DFT results

formula & symmetry & functional & result \\
\hline
MgIr$_2$B$_2$ & #70 & r2SCAN & resistivity times mean free path along worst axis 202 ×10⁻¹⁶ Ω m² \\
Ag$_6$Zn$_3$Al$_2$ & #166 & r2SCAN & resistivity times mean free path along worst axis 12.5 ×10⁻¹⁶ Ω m² \\
Ca$_2$Al$_3$Ge & #166 & r2SCAN & resistivity times mean free path along worst axis 16.1 ×10⁻¹⁶ Ω m² \\
Sr5Ir2Zn5 & C2/m & r2SCAN & resistivity times mean free path along worst axis 41.6 ×10⁻¹⁶ Ω m² \\
LaRuAl & #62 & r2SCAN & resistivity times mean free path along worst axis 28.8 ×10⁻¹⁶ Ω m² \\
Cs$_8$Au$_5$I & #82 & r2SCAN & resistivity times mean free path along worst axis 90.5 ×10⁻¹⁶ Ω m² \\
La$_3$Ir$_2$In$_3$ & #12 & r2SCAN & resistivity times mean free path along worst axis 32.0 ×10⁻¹⁶ Ω m² \\
HfNi$_{15}$Si$_4$ & #123 & r2SCAN & resistivity times mean free path along worst axis 44.2 ×10⁻¹⁶ Ω m² \\
SrYIn$_6$ & #123 & r2SCAN & resistivity times mean free path along worst axis 13.3 ×10⁻¹⁶ Ω m² \\
ZrZnSi & P-6m2 & r2SCAN & resistivity times mean free path along worst axis 52.2 ×10⁻¹⁶ Ω m² \\
Fe$_5$Pt$_4$Au & #123 & r2SCAN & resistivity times mean free path along worst axis 14.4 ×10⁻¹⁶ Ω m²; spin polarisation of current 45 % \\
Cr$_5$Se$_8$ & #164 & r2SCAN & resistivity times mean free path along worst axis 79.8 ×10⁻¹⁶ Ω m²; spin polarisation of current 72 % \\
Sc$_5$Ir$_2$Sn$_4$ & #55 & r2SCAN & resistivity times mean free path along worst axis 75.0 ×10⁻¹⁶ Ω m² \\
Ti3WCo2 & P4/mmm & r2SCAN & resistivity times mean free path along worst axis 15.1 ×10⁻¹⁶ Ω m²; spin polarisation of current 10 % \\
Sc$_2$CSe & #194 & r2SCAN & resistivity times mean free path along worst axis 250 ×10⁻¹⁶ Ω m² \\
RaGdB12 & P4/mmm & r2SCAN & resistivity times mean free path along worst axis 63.0 ×10⁻¹⁶ Ω m² \\
ScMg$_4$Ga$_5$ & #123 & r2SCAN & resistivity times mean free path along worst axis 12.6 ×10⁻¹⁶ Ω m² \\
Ni$_7$PtSi$_8$ & #2 & r2SCAN & resistivity times mean free path along worst axis 19.0 ×10⁻¹⁶ Ω m² \\
SrRhBi & P21/c & r²SCAN+rVV10 & resistivity times mean free path along worst axis 95.7 ×10⁻¹⁶ Ω m² \\
Sc$_6$RuPt$_5$ & #65 & r2SCAN & resistivity times mean free path along worst axis 12.0 ×10⁻¹⁶ Ω m² \\
CaLa3Y2Se6 & C2/m & r²SCAN+rVV10 & resistivity times mean free path along worst axis 21.2 ×10⁻¹⁶ Ω m² \\
CoNiSi$_4$ & #166 & r2SCAN & resistivity times mean free path along worst axis 15.9 ×10⁻¹⁶ Ω m² \\
CaMg5Pd2 & Immm & r2SCAN & resistivity times mean free path along worst axis 13.3 ×10⁻¹⁶ Ω m² \\
AlCrSnO$_6$ & #102 & r²SCAN+U & resistivity times mean free path along worst axis 324 ×10⁻¹⁶ Ω m²; spin polarisation of current 100 % \\